B3LYP gives CeRhIn5 (space group P4/mmm) a total spin moment of 1.03 μB per formula unit.

r²SCAN+rVV10 gives HgCdS2 (space group I-42d) a net magnetisation per formula unit of 0.00 μ_B.

r2SCAN predicts that Cr3GaC (space group Pm-3m) has a magnetic moment of 7.38 μB per formula unit.

r2SCAN predicts that BaMg30B42 (space group P3) has a total magnetic moment of 0.00 μB/formula unit.

r2SCAN gives Hf3BN2 (space group Cmcm) a magnetic moment of 0.00 μB per formula unit.

PBEsol predicts that Ti14C13Bi (space group R3m) has a net magnetic moment of 0.00 μB per formula unit.

r2SCAN predicts that Sr3Cu2(CN2)N2 (space group C2) has a total magnetic moment of 0.00 μB/formula unit.

r²SCAN+rVV10 gives As2P2S7 (space group P2_1/c) a total spin moment per formula unit of 0.00 μB.

r2SCAN predicts that AgF4 (space group Fdd2) has a magnetic moment of 0.00 μB/formula unit.

r2SCAN predicts that Ta4VFe5 (space group P4/mmm) (remark: doubtful; another spin order may be lower) has a total spin moment of 4.77 μB per formula unit.

r²SCAN+U predicts that AgCoF4 (space group P21/c) has a total spin moment per formula unit of 0.00 μB.

OFR2 predicts that WTi3O8 (space group Immm) (remark: another spin order may be lower) has a magnetic moment of 1.77 μB/formula unit.

r2SCAN gives Li2Mn3SeO8 (space group R-3m) (remark: another spin order may be lower) a total spin moment of 12.53 μB/formula unit.

BEEF-vdW predicts that Co5MoSi4 (space group P4/mmm) (remark: another spin order may be lower) has a magnetic moment of 2.54 μB/formula unit.

r2SCAN gives BaCu2GeSe4 (space group P3_121) a net magnetic moment of 0.00 μB per formula unit.

r²SCAN+rVV10 predicts that CsSbTe2 (space group R-3m) has a magnetic moment of 0.00 μB/formula unit.

HSE06 predicts that Cs2MnF2Br4 (space group I4/mmm) (remark: another spin order may be lower) has a total magnetic moment of 3.00 μB/formula unit.

PBEsol predicts that Fe3Pb (space group P6_3/mmc) (remark: another spin order may be lower) has a magnetic moment per formula unit of 7.09 μB.

r2SCAN gives CoPd2Al3 (space group P4/mmm) (remark: other calculations of this phase find no net moment) a total spin moment of 0.56 μB per formula unit.

r2SCAN gives Ra3Sc2IrO9 (space group P-3m1) (remark: the magnetic order is undecided) a magnetic moment of 0.00 μB per formula unit.

r2SCAN predicts that HfAl4C4 (space group P-6m2) has a total magnetic moment of 0.00 μB per formula unit.

PBEsol gives Li2IrSn (space group F-43m) a total spin moment of 0.00 μB/formula unit.

r²SCAN+rVV10 predicts that Li-aegirine (LiFeSi2O6) (space group C2/c) (remark: not the ground state) has a net magnetisation of 5.0 μB per formula unit.

r2SCAN predicts that Zr3Fe2 (space group P4/mmm) has a net magnetisation per formula unit of 0.00 μ_B.

r²SCAN+U gives AgCo7Au8O16 (space group P-3m1) a net magnetic moment of 0.00 μB/formula unit.

r2SCAN predicts that KMn3F7 (space group Imma) has a magnetic moment of 0.00 μB/formula unit.

r2SCAN gives Gd2HgPtAl8Ge4 (space group C2/m) (remark: another spin order may be lower) a magnetic moment of 14.23 μB/formula unit.

r²SCAN+U gives CaMn3O6 (space group Cmc2_1) a total spin moment per formula unit of 11.0 μB.

revPBE+D3 predicts that K3GdF6 (space group P2_1/c) has a magnetic moment of 7.0 μB per formula unit.

r2SCAN predicts that MgF2 (space group Pbca) has a magnetic moment per formula unit of 0.00 μB.

r²SCAN+U predicts that Mn3Pd2F10 (space group Pnnm) has a magnetic moment of 0.00 μB per formula unit.

r2SCAN predicts that CoPt6Cu5 (space group Immm) (remark: another spin order may be lower) has a net moment of 3.05 μB/formula unit.